Simulation summary

When Al2GaN2As (space group No. 8) is calculated with PET-MAD-S 1.6 (machine-learned potential), the volume of the conventional unit cell (Z = 2) is 166.0 Å³.
We ran DFT-HSE06 on BiPbMgScLi2 (space group No. 160) and found that its volume of the conventional unit cell (hexagonal axes) is 465.1 Å³, its number of formula units Z is 3 and its volume per atom is 25.84 Å³.
We ran DFT-r2SCAN on AgAlS2 (space group P-4m2) and found that its volume of the conventional unit cell is 84.50 Å³ and its number of formula units Z is 1.
We ran PET-OMat-S (machine-learned potential) on SrAg2BiP (strontium silver bismuth phosphide) (space group No. 107) and found that its volume of the conventional unit cell is 247.6 Å³ and its number of atoms in the cell is 10.
We ran r2SCAN+D3(BJ) on TaGeTe4 (space group Cmc21) and found that its volume of the conventional unit cell (24 atoms) is 675.6 Å³ and its volume per atom is 28.15 Å³.
We ran DFT-HSE06 on Sn7Ge3Si2 (space group No. 156) and found that its volume of the conventional unit cell (12 atoms) is 351.3 Å³ and its volume per atom is 29.27 Å³.
We ran DFT-r2SCAN on Mg(BF4)I (space group P42/ncm) and found that its volume of the conventional unit cell is 483.3 Å³ and its number of formula units Z is 4.
We ran PET-OMAD-S (machine-learned potential) on La2Zn3Si (space group Fmmm) (remark: doubtful: it relaxed to a cell whose proportions differ from the given one's by over 8%) and found that its volume of the conventional unit cell (Z = 8) is 1033 Å³ and its volume per atom is 21.52 Å³.